{"compound": "HZO", "space_group": "I4_1/a, No. 88", "method": "HSE06+BSE", "binding energy E_b of the lowest-energy direct exciton [eV]": 0.369, "optical gap (lowest bright exciton) [eV]": 5.689, "refractive index at λ = 589 nm from the Bethe–Salpeter equation": 2.245}
{"compound": "Ge2TeS3", "space_group": "C2", "system": "+1% uniaxial strain along [010]", "method": "HSE06+BSE", "binding energy E_b of the lowest-energy direct exciton [eV]": 0.394}
{"compound": "STO", "space_group": "P2_1/m, No. 11", "system": "-1.5% uniaxial deformation along [001]", "method": "HSE06+BSE", "binding energy E_b of the lowest-energy direct exciton [eV]": 1.816, "optical gap (lowest bright exciton) [eV]": 4.375, "refractive index at λ = 589 nm from the Bethe–Salpeter equation": 1.952, "expt.": "unstrained SrTiO3 (Pm-3m): refractive index = 2.49"}
{"compound": "ScCdAlO4", "space_group": "R3m", "method": "HSE06+BSE", "binding energy E_b of the lowest-energy direct exciton [eV]": 0.658, "optical gap (lowest bright exciton) [eV]": 3.068, "refractive index at λ = 589 nm from the Bethe–Salpeter equation": 2.088}
{"compound": "Hf2ZrSiO8", "space_group": "P-42m, No. 111", "method": "HSE06+BSE", "binding energy E_b of the lowest-energy direct exciton [eV]": 0.870, "R at 589 nm [%]": 12.74, "index of refraction at 589 nm": 2.110}
{"compound": "C10H10O4Te2", "space_group": "P-1, No. 2", "system": "1 GPa", "method": "G0W0+BSE", "binding energy E_b of the lowest-energy direct exciton [eV]": 0.965, "optical gap (lowest bright exciton) [eV]": 3.800, "refractive index at λ = 589 nm from the Bethe–Salpeter equation": 1.965}
{"compound": "gallium niobate", "space_group": "C2/m, No. 12", "system": "+1.5% uniaxial deformation along [100]", "method": "HSE06+BSE", "binding energy E_b of the lowest-energy direct exciton [eV]": 1.009, "optical gap (lowest bright exciton) [eV]": 4.780, "refractive index at λ = 589 nm from the Bethe–Salpeter equation": 2.151}
{"compound": "LiBaSF", "space_group": "P4/nmm, No. 129", "method": "HSE06+BSE", "binding energy E_b of the lowest-energy direct exciton [eV]": 0.589, "refractive index at λ = 589 nm from the Bethe–Salpeter equation": 2.141}